Calculated properties

Compound; Space group; Theory; Result
LaMnO₄; P2₁/c; r2SCAN+U; "Curie temperature 8.3 K; mean field temperature 12 K; Curie Weiss temperature 12 K; magnon bandwidth 5.8 meV; spin wave stiffness 13 meV Å²; exchange stiffness 0.13 pJ/m"
La₆GaGe₂; Immm; DFT-r2SCAN; "Curie temperature 14 K; mean field temperature 20 K; Curie Weiss temperature 15 K; magnon bandwidth 282 meV"
Tl₅Mn₃Cl₁₂; P6̄2m; DFT-r2SCAN; Curie temperature 67 K
Sc₆Sn₂B; Fm3̄m; DFT-r2SCAN; "Curie temperature 165 K; mean field temperature 216 K; Curie Weiss temperature 180 K; magnon bandwidth 869 meV"
Gd₄O₄Se₃; Amm2; DFT-r2SCAN; "Curie temperature 9.0 K; mean field temperature 15 K; Curie Weiss temperature -29 K; magnon bandwidth 1.4 meV"
Ag₂TcF₈; C2/m; DFT-r2SCAN; "Curie temperature 160 K; mean field temperature 254 K; Curie Weiss temperature -71 K; magnon bandwidth 390 meV"
Y2Co3Ge; P63/mmc; DFT-r2SCAN; "Curie temperature 608 K; mean field temperature 1260 K; Curie Weiss temperature 1260 K; magnon bandwidth 864 meV"
SrCu(CO3)2; P-1; r2SCAN+U; "Curie temperature 3.1 K; mean field temperature 8.7 K; Curie Weiss temperature 8.7 K; magnon bandwidth 9.0 meV; spin wave stiffness 4.7 meV Å²; exchange stiffness 0.02 pJ/m"
Zr₈Co₃Zn; C222; DFT-r2SCAN; "Curie temperature 157 K; mean field temperature 243 K; Curie Weiss temperature 238 K; magnon bandwidth 195 meV"